Computed values

| Formula | Space group | Functional | Remark | Result |
|---|---|---|---|---|
| a-W₇₉Si₂₁ | - | r²SCAN | a learned potential made the glass; some cells are partly ordered | states at Fermi level 0.56 per eV per atom; bare Sommerfeld coefficient 1.6 ×10⁻⁴ k_B/K per atom |
| BiPd | P6₃/mmc | r2SCAN, quasi-harmonic to first order, at constant pressure, with the electrons' part, if any | - | heat capacity at constant pressure at 300 K by r2SCAN 50.8 J/(mol K) |
| Sn₂Cr₃Se₈ | C2/m | r²SCAN | - | vibrational entropy (50 K) 56 J/(mol K); vibrational entropy (100 K) 169 J/(mol K); vibrational entropy (200 K) 350 J/(mol K); vibrational entropy (298 K) 469 J/(mol K); vibrational entropy (600 K) 690 J/(mol K); vibrational entropy (1000 K) 854 J/(mol K) |
| PdBaO₃ | Pm3̄m | PBEsol+DMFT | - | electronic heat capacity coefficient γ 3.270 mJ/(mol K²) |